First-principles data

| Compound | Symmetry | Functional | Remark | Result |
|---|---|---|---|---|
| CaSbF5 | No. 9 | r²SCAN | signs depend on the cell's orientation | second-harmonic generation coefficient d11 -0.64 pm/V; second-harmonic generation coefficient d13 0.49 pm/V; second-harmonic generation coefficient d33 -0.48 pm/V; second-harmonic generation coefficient d32 -0.48 pm/V; second-harmonic generation coefficient d31 0.29 pm/V; second-harmonic generation coefficient d12 -0.01 pm/V |
| barium sulfide (BaS3) | No. 18 | r²SCAN | signs depend on the cell's orientation | second-harmonic generation coefficient d14 2.50 pm/V |
| holmium gallium oxide (Ho3GaO6) | No. 36 | r²SCAN | signs depend on the cell's orientation | second-harmonic generation coefficient d33 -1.68 pm/V; second-harmonic generation coefficient d31 1.00 pm/V; second-harmonic generation coefficient d32 0.77 pm/V |
| calcium tantalum nitride (Ca2TaN3) | No. 36 | r²SCAN | signs depend on the cell's orientation | second-harmonic generation coefficient d33 -8.71 pm/V; second-harmonic generation coefficient d32 3.27 pm/V; second-harmonic generation coefficient d31 1.03 pm/V |
| CaY4Si3O13 | P63 | r²SCAN | signs depend on the cell's orientation | second-harmonic generation coefficient d33 -0.28 pm/V; second-harmonic generation coefficient d31 0.08 pm/V |
| bismuth scandium indium oxide (Bi2ScInO6) | No. 146 | r²SCAN | signs depend on the cell's orientation | second-harmonic generation coefficient d31 -6.40 pm/V; second-harmonic generation coefficient d33 -5.57 pm/V; second-harmonic generation coefficient d22 -0.87 pm/V; second-harmonic generation coefficient d11 0.73 pm/V |
| barium calcium magnesium phosphide (BaCaMgP2) | No. 36 | r²SCAN | signs depend on the cell's orientation | second-harmonic generation coefficient d33 -34.5 pm/V; second-harmonic generation coefficient d31 -4.09 pm/V; second-harmonic generation coefficient d32 0.80 pm/V |
| ZnGaAlTeSe3 | P1 | r²SCAN | signs depend on the cell's orientation | second-harmonic generation coefficient d14 32.3 pm/V; second-harmonic generation coefficient d32 7.46 pm/V; second-harmonic generation coefficient d11 6.56 pm/V; second-harmonic generation coefficient d13 4.59 pm/V; second-harmonic generation coefficient d31 -3.72 pm/V; second-harmonic generation coefficient d23 -1.61 pm/V |
| CaGeSe2 | No. 6 | r²SCAN | signs depend on the cell's orientation | second-harmonic generation coefficient d12 509 pm/V; second-harmonic generation coefficient d33 -139 pm/V; second-harmonic generation coefficient d11 111 pm/V; second-harmonic generation coefficient d31 7.48 pm/V; second-harmonic generation coefficient d32 5.53 pm/V; second-harmonic generation coefficient d13 -2.58 pm/V |
| bismuth scandium indium oxide (BiScIn2O6) | No. 146 | r²SCAN | signs depend on the cell's orientation | second-harmonic generation coefficient d31 0.90 pm/V; second-harmonic generation coefficient d33 -0.89 pm/V; second-harmonic generation coefficient d11 -0.81 pm/V; second-harmonic generation coefficient d22 -0.36 pm/V |
| huntite-type ErAl3(BO3)4 | - | r²SCAN | signs depend on the cell's orientation | second-harmonic generation coefficient d11 1.73 pm/V |
| SiP2Se6 | No. 146 | r²SCAN | signs depend on the cell's orientation | second-harmonic generation coefficient d22 -57.8 pm/V; second-harmonic generation coefficient d33 -8.68 pm/V; second-harmonic generation coefficient d11 -1.80 pm/V; second-harmonic generation coefficient d31 0.39 pm/V |
| ordered Sc0.5Al0.5N | No. 26 | r²SCAN | signs depend on the cell's orientation | second-harmonic generation coefficient d31 6.59 pm/V; second-harmonic generation coefficient d32 5.28 pm/V; second-harmonic generation coefficient d33 -4.10 pm/V |
| Mg4CdS5 | I-4m2 | r²SCAN | signs depend on the cell's orientation | second-harmonic generation coefficient d31 -3.27 pm/V |
| barium strontium magnesium arsenide (BaSrMgAs2) | No. 36 | r²SCAN | signs depend on the cell's orientation | second-harmonic generation coefficient d33 -21.9 pm/V; second-harmonic generation coefficient d32 5.31 pm/V; second-harmonic generation coefficient d31 1.69 pm/V |
| CaB2N2H10 | No. 5 | r²SCAN | signs depend on the cell's orientation | second-harmonic generation coefficient d22 0.37 pm/V; second-harmonic generation coefficient d23 -0.35 pm/V; second-harmonic generation coefficient d14 -0.23 pm/V; second-harmonic generation coefficient d16 0.09 pm/V |